crystal, theory, remark, computed E_g(slab) [eV]
a-SiO2/largely crystalline HfO2 stack with a dipole layer of 50% Na/50% Ti oxide, r²SCAN with HSE06's opening, a learned potential made the glass, 4.309
a-SiO2/largely crystalline HfO2 stack with a dipole layer of 50% Pb/50% Ti oxide, r²SCAN with HSE06's opening, a learned potential made the glass, 4.209
a-SiO2/largely crystalline HfO2 stack with a dipole layer of 50% Ga/50% Tc oxide, r²SCAN with HSE06's opening, a learned potential made the glass, 2.083